Calculated properties

GeSi (I2_12_12_1) by PET-OMAD-S (machine-learned potential) → volume of the unit cell 339.8 Å³, number of formula units Z 8, volume per atom 21.24 Å³
Cs5AtCl4 (I4/m) by r2SCAN+rVV10 → volume of the unit cell (20 atoms) 905.4 Å³, volume per atom 45.27 Å³
Li3Lu3S5Se (Cm) by HSE → volume of the unit cell 478.0 Å³, number of formula units Z 2, volume per atom 19.92 Å³
AsInTe2Zr2 (P-3m1) by r2SCAN+rVV10 → volume of the unit cell 154.7 Å³, number of atoms in the cell 6
AlGa3Se4Te2 (Cm) by GGA-PBEsol → volume of the unit cell 536.3 Å³, number of formula units Z 2
defect chalcopyrite Ga2Te4Zn by r²SCAN → volume of the unit cell 431.1 Å³, number of atoms in the cell 14, volume per atom 30.79 Å³
GeHfN2 (C2/m) by GGA-PBE → volume of the unit cell 308.3 Å³, number of formula units Z 6
BeHgZn2Se4 (R3m) by PET-OMAD-S (machine-learned potential) → volume of the unit cell (hexagonal axes, 24 atoms) 537.8 Å³, volume per atom 22.41 Å³
PbS (Pm-3m) by rSCAN → volume of the unit cell 47.87 Å³, number of formula units Z 1, volume per atom 23.94 Å³
ordered Cs0.5Rb0.5InF3 (F-43m) by r²SCAN → volume of the unit cell (40 atoms) 811.2 Å³
GaPr2Se (Cmcm) by r²SCAN → volume of the unit cell 437.8 Å³, number of atoms in the cell 16, volume per atom 27.36 Å³
GaLiSSe (P3m1) by MACE-MPA-0 (machine-learned potential) → volume of the unit cell (Z = 1) 72.46 Å³
LuThAl6 (P-6m2) by r²SCAN → volume of the unit cell (8 atoms) 160.1 Å³
Al2Ni5Zn (Cmmm) by r²SCAN → volume of the unit cell (16 atoms) 180.2 Å³
KRuAs (P4/nmm) by r2SCAN+rVV10 → volume of the unit cell (Z = 2) 135.5 Å³
BaCuNaO2 (P2/c) by r²SCAN → volume of the unit cell (Z = 2) 167.8 Å³